Simulation summary

orthorhombic AgCu7 (#65); DFT (PBEsol); density of states within about 0.4 eV of the Fermi energy: 0.295 states/eV per atom
rhombohedral Ca2PdAl (#160); r²SCAN+rVV10; spectral reflectance R(λ) at 450 nm: 62 %; spectral reflectance R(λ) at 550 nm: 62 %; spectral reflectance R(λ) at 633 nm: 71 %; spectral reflectance R(λ) at 650 nm: 72 %
rhombohedral CaAl2B2O7 (#155), at 8 GPa; HSE06+BSE; exciton binding energy (lowest direct state): 1.175 eV; lowest bright exciton energy: 5.580 eV; refractive index at 589 nm including excitonic effects: 1.648
hexagonal W2MoTe2S4 (#187); r²SCAN+rVV10; computed direct gap Eg^dir: 0.48 eV; computed band-gap energy (incl. SOC): 0.00 eV